{"formula": "SnZnP2", "sg": "P-4m2", "xc": "r²SCAN", "CV,m at 50 K [J/(mol K)]": 24.4, "CV,m at 100 K [J/(mol K)]": 50.0, "CV,m at 200 K [J/(mol K)]": 78.8, "CV,m at 298 K [J/(mol K)]": 89.2, "CV,m at 600 K [J/(mol K)]": 96.8, "CV,m at 1000 K [J/(mol K)]": 98.8}
{"formula": "CrCa3N3", "sg": "Cmcm", "xc": "r²SCAN", "CV,m at 50 K [J/(mol K)]": 16.1, "CV,m at 100 K [J/(mol K)]": 60.9, "CV,m at 200 K [J/(mol K)]": 116.9, "CV,m at 298 K [J/(mol K)]": 140.7, "CV,m at 600 K [J/(mol K)]": 164.5, "CV,m at 1000 K [J/(mol K)]": 170.8}
{"formula": "CuCrP2S6", "sg": "P21/c", "xc": "r2SCAN+rVV10", "CV,m at 50 K [J/(mol K)]": 44, "CV,m at 100 K [J/(mol K)]": 106, "CV,m at 200 K [J/(mol K)]": 179, "CV,m at 298 K [J/(mol K)]": 210, "CV,m at 600 K [J/(mol K)]": 238, "CV,m at 1000 K [J/(mol K)]": 245}
{"formula": "Ni2Nb4N", "sg": "Fd-3m", "xc": "r²SCAN", "CV,m at 50 K [J/(mol K)]": 28.0, "CV,m at 100 K [J/(mol K)]": 86.1, "CV,m at 200 K [J/(mol K)]": 135.1, "CV,m at 298 K [J/(mol K)]": 153.3, "CV,m at 600 K [J/(mol K)]": 168.7, "CV,m at 1000 K [J/(mol K)]": 172.2}